With r2SCAN meta-GGA, we obtain for cubic ZnCu2Ti (Fm-3m) an orbital-resolved DOS at E_F for Ti 3d (eV⁻¹ per Ti atom) of 1.01, an orbital-resolved DOS at E_F for Cu 3d (eV⁻¹ per Cu atom) of 0.10 and an orbital-resolved DOS at E_F for Zn 3d (eV⁻¹ per Zn atom) of 0.011.
With r2SCAN meta-GGA, we obtain for Mg6Au5 (Immm) an Im ε_inter at ħω = 0.5 eV of 111, an Im ε_inter at ħω = 0.75 eV of 80, an Im ε_inter at ħω = 1 eV of 48, an Im ε_inter at ħω = 1.25 eV of 33, an Im ε_inter at ħω = 1.5 eV of 24 and an Im ε_inter at ħω = 2 eV of 14.
With HSE06 hybrid DFT, we obtain for an In_{Cd} center (site 1 of 4) in triclinic HgCd4S4Se (P1) (on 1 of 12 sublattice sites) a computed maximum gap around the Fermi energy of 1.224 eV and a computed E_gap (HOMO-LUMO) of 0.000 eV.
With r2SCAN meta-GGA, we obtain for tetragonal NiCuCo4Ti2 (P4/mmm) (P = 10 GPa) (remark: doubtful) a net magnetic moment μ of 0.33 μ_B/atom.